First-principles data

DFT (PBEsol) gives KOs2O6 [Fd-3m] a magnetic moment of 0.00 μB per formula unit.

DFT (r2SCAN) gives monoclinic Pb₂ZnTeO₆ [C2/m] a total spin moment of 0.00 μB/formula unit.